First-principles data

formula  symmetry  system  functional  remark  result
Rb₃Ag₂RhCl₉  P3̄m1  -  r²SCAN+rVV10  -  distance to the convex hull 19 meV/atom; cohesion energy 3.18 eV atom⁻¹; density of states at the Fermi level 0.19 per eV per atom; bare linear specific-heat coefficient γb 6.6 mJ/(mol K²); ρ_calc 3.93 g/cc
Hf₃Rh₂CuZn₃  P6̄2m  -  DFT (r2SCAN)  -  distance to the convex hull 12 meV/atom; cohesion energy 4.82 eV atom⁻¹; density of states at the Fermi level 0.50 per eV per atom; bare linear specific-heat coefficient γb 10.62 mJ/(mol K²); ρ_calc 11.43 g/cc; formation energy with SOC -0.569 eV atom⁻¹
Sr₄TlSn₃  Pmm2  -  DFT (r2SCAN)  -  distance to the convex hull 0.0 meV/atom; cohesion energy 3.12 eV atom⁻¹; density of states at the Fermi level 0.26 per eV per atom; bare linear specific-heat coefficient γb 4.80 mJ/(mol K²); ρ_calc 5.36 g/cc; formation energy with SOC -0.754 eV atom⁻¹
Sc₄MgRh₃  P4/mmm  -  DFT (r2SCAN)  -  distance to the convex hull 64 meV/atom; cohesion energy 5.02 eV atom⁻¹; density of states at the Fermi level 0.70 per eV per atom; bare linear specific-heat coefficient γb 13.28 mJ/(mol K²); ρ_calc 6.01 g/cc
Sc₄ZrO  C2/c  -  DFT (r2SCAN)  -  distance to the convex hull 25 meV/atom; cohesion energy 5.16 eV atom⁻¹; density of states at the Fermi level 0.92 per eV per atom; bare linear specific-heat coefficient γb 12.96 mJ/(mol K²); ρ_calc 3.99 g/cc
Zr₄Fe₃Ru  P4/mmm  -  DFT (r2SCAN)  -  distance to the convex hull 88 meV/atom; cohesion energy 5.59 eV atom⁻¹; density of states at the Fermi level 0.31 per eV per atom; bare linear specific-heat coefficient γb 5.92 mJ/(mol K²); ρ_calc 7.98 g/cc
amorphous Ta72Zr28 oxide  -  -  r²SCAN+rVV10  a learned potential made the glass  S_vib(300 K) 2.42 k_B per atom; E_ZPE 70.8 meV/atom
MnPSe₃  C2/m  -  r²SCAN+rVV10  -  entropy of lattice vibrations at 50 K 23.0 J/(mol K); entropy of lattice vibrations at 100 K 65.0 J/(mol K); entropy of lattice vibrations at 200 K 129.0 J/(mol K); entropy of lattice vibrations at 298 K 173.0 J/(mol K); entropy of lattice vibrations at 600 K 255.5 J/(mol K); entropy of lattice vibrations at 1000 K 318.5 J/(mol K)
V4InC2Sb  P-6m2  -  PBEsol+DMFT  -  Sommerfeld coefficient γ 17.856 mJ/(mol K²)
Y₂Co₅P₂  P4/mmm  -  PBEsol+DMFT  -  Sommerfeld coefficient γ 26.433 mJ/(mol K²)
Ti2InC  P63/mmc  -1.5% uniaxial strain along [0001]  PBEsol+DMFT  -  Sommerfeld coefficient γ 3.168 mJ/(mol K²)
pyroxene-type BiGaO₃  -  -  a learned potential, harmonic, on a structure that the potential relaxed and DFT didn't  -  ω_upper/ω_lower of the lowest phonon gap (MLIP, 1 if none) 1.08; ZPE (MLIP) 60.6 meV/atom; MLIP vibrational entropy S_vib at 298 K 118.0 J/(mol K)
Ta₄Ni₂N  Fd3̄m  -  DFT (r2SCAN)  -  distance to the convex hull 0.0 meV/atom; cohesion energy 7.24 eV atom⁻¹; density of states at the Fermi level 0.62 per eV per atom; bare linear specific-heat coefficient γb 10.15 mJ/(mol K²); ρ_calc 14.79 g/cc; formation energy with SOC -0.685 eV atom⁻¹
YTh₄S₅  I4/m  -  DFT (r2SCAN)  -  distance to the convex hull 14 meV/atom; cohesion energy 6.34 eV atom⁻¹; density of states at the Fermi level 0.55 per eV per atom; bare linear specific-heat coefficient γb 12.9 mJ/(mol K²); ρ_calc 8.50 g/cc; formation energy with SOC -2.059 eV atom⁻¹
TaFePtPd  I-4m2  -  PBEsol+DMFT  -  Sommerfeld coefficient γ 45.64 mJ/(mol K²)
Cu₃Ni₃S₈  R3̄m  -  DFT (r2SCAN)  -  distance to the convex hull 47 meV/atom; cohesion energy 3.86 eV atom⁻¹; density of states at the Fermi level 0.53 per eV per atom; bare linear specific-heat coefficient γb 17.4 mJ/(mol K²); ρ_calc 4.70 g/cc